{"compound": "monoclinic Cs₂O₄RbV", "space_group": "P2₁/m, no. 11", "method": "r2SCAN shifted to the HSE06 gap", "E_onset (direct absorption, α = 1/μm) [eV]": 5.53, "theoretical excess of the optical onset over the energy gap [eV]": 0.08, "E_onset (direct absorption, α = 10/μm) [eV]": 5.62, "absorption coefficient at 589 nm from direct transitions [per μm]": 0.00, "theoretical maximum power conversion efficiency of a 0.5 μm thick solar cell from direct absorption [%]": 0.0}
{"compound": "CaNi3(CO3)4", "space_group": "R32", "method": "r2SCAN+U shifted to the HSE06 gap", "E_onset (direct absorption, α = 1/μm) [eV]": 5.37, "theoretical excess of the optical onset over the energy gap [eV]": 0.31, "E_onset (direct absorption, α = 10/μm) [eV]": 5.94, "absorption coefficient at 589 nm from direct transitions [per μm]": 0.00, "theoretical maximum power conversion efficiency of a 0.5 μm thick solar cell from direct absorption [%]": 0.0}
{"compound": "Li2Ge4O9", "space_group": "Pca21", "method": "r2SCAN shifted to the HSE06 gap", "E_onset (direct absorption, α = 1/μm) [eV]": 5.24, "theoretical excess of the optical onset over the energy gap [eV]": 0.35, "E_onset (direct absorption, α = 10/μm) [eV]": 6.20, "absorption coefficient at 589 nm from direct transitions [per μm]": 0.00, "theoretical maximum power conversion efficiency of a 0.5 μm thick solar cell from direct absorption [%]": 0.0}
{"compound": "orthorhombic B₂GeNd₂O₈", "space_group": "Pbcn, no. 60", "method": "r2SCAN shifted to the HSE06 gap", "remark": "4f levels left out", "E_onset (direct absorption, α = 1/μm) [eV]": 6.86, "theoretical excess of the optical onset over the energy gap [eV]": 0.30, "E_onset (direct absorption, α = 10/μm) [eV]": 7.37, "absorption coefficient at 589 nm from direct transitions [per μm]": 0.00, "theoretical maximum power conversion efficiency of a 0.5 μm thick solar cell from direct absorption [%]": 0.0}